At the LDA level, trigonal Mg2VI6 [P-31m, #162] (remark: other calculations of this phase find no net moment) shows a total magnetic moment of 3.00 μB/formula unit.
At the r²SCAN level, orthorhombic EuMg5 [Cmmm, #65] (remark: not the ground state) shows a total magnetic moment of 7.38 μB/formula unit.
According to r2SCAN+SOC, trigonal Fe5Pb [P-3m1, #164] (remark: another spin order may be lower) has a total magnetic moment of 13.40 μB/formula unit.
According to revTPSS, C15 ZrCo2 has a total magnetic moment of 0.29 μB/formula unit.
According to r²SCAN, BaZr12Al2Ge [Cmcm] has a total magnetic moment of 0.00 μB/formula unit.
At the LDA+U level, trigonal InMnVF6 [P312, #149] (remark: another spin order may be lower) shows a total magnetic moment of 7.00 μB/formula unit.
According to r²SCAN, orthorhombic Sc3SbTe2 [Immm, #71] has a total magnetic moment of 0.00 μB/formula unit.
At the r2SCAN+rVV10 level, Tl2CdGeTe4 [I-42m] shows a total magnetic moment of 0.00 μB/formula unit.
At the TASK level, rhombohedral Mn3MoO6 [R-3, #148] shows a total magnetic moment of 15.0 μB/formula unit.
According to PBEsol, tetragonal LaVNiP2 [I-4m2, #119] has a total magnetic moment of 1.23 μB/formula unit.
According to r2SCAN+U, triclinic Sr16Co2Fe6Mo8O45 [P1, #1] has a total magnetic moment of 18.00 μB/formula unit.
According to LDA, tetragonal MnFe2Sn [P4/mmm, #123] has a total magnetic moment of 1.17 μB/formula unit.
According to r2SCAN+rVV10, Ti6O11(OH)2 [C2/m] has a total magnetic moment of 0.00 μB/formula unit.
According to PBEsol, RbMgCrF6 [P312] (remark: another spin order may be lower) has a total magnetic moment of 3.00 μB/formula unit.
According to PBE, tetragonal CaHBr [P4/nmm, #129] has a total magnetic moment of 0.00 μB/formula unit.
At the r²SCAN level, V2C [P-3m1] shows a total magnetic moment of 0.00 μB/formula unit.
According to r²SCAN, HfMn2 [P63/mmc] has a total magnetic moment of 0.00 μB/formula unit.
At the r²SCAN level, BaSrCaF6 [P3m1] shows a total magnetic moment of 0.00 μB/formula unit.
At the HSE06 level, monoclinic ThTi2O6 [C2/m, #12] shows a total magnetic moment of 0.00 μB/formula unit.
At the r²SCAN level, cubic LiVN [F-43m, #216] (remark: the magnetic order is undecided) shows a total magnetic moment of 1.91 μB/formula unit.
At the LDA level, rhombohedral CoNiCu2 [R3m, #160] shows a total magnetic moment of 2.08 μB/formula unit.
At the r²SCAN level, tetragonal U2Re3Si5 [P4/mnc, #128] shows a total magnetic moment of 0.00 μB/formula unit.
At the r2SCAN+U level, orthorhombic ZnVF4 [Cmmm, #65] shows a total magnetic moment of 0.00 μB/formula unit.
According to r²SCAN, orthorhombic CoIrN4I3 [Cmmm, #65] has a total magnetic moment of 0.00 μB/formula unit.
According to r²SCAN, monoclinic Ag3PuF8 [C2/m, #12] has a total magnetic moment of 0.00 μB/formula unit.
At the r²SCAN level, CsAsTeO6 [P312] shows a total magnetic moment of 0.00 μB/formula unit.
According to r2SCAN+rVV10, monoclinic NbOBrCl [C2, #5] has a total magnetic moment of 0.00 μB/formula unit.
According to r2SCAN+U, hexagonal Ba2FeScO6 [P63mc, #186] has a total magnetic moment of 0.00 μB/formula unit.
At the r²SCAN level, triclinic NiP8 [P1, #1] shows a total magnetic moment of 0.00 μB/formula unit.
At the r²SCAN level, NaFeMoO5 [C2/c] shows a total magnetic moment of 0.00 μB/formula unit.
According to r²SCAN, CoNi3Al4 [P4/mmm] has a total magnetic moment of 0.00 μB/formula unit.
At the r²SCAN level, monoclinic Co24OsPt23 [Cm, #8] shows a total magnetic moment of 57.50 μB/formula unit.